Formula  Space group  Functional  Resistivity times mean free path along worst axis [×10⁻¹⁶ Ω m²]  Spin polarisation of current [%]
Sr2CaGeN  P4/mmm  r²SCAN+rVV10  42.4  -3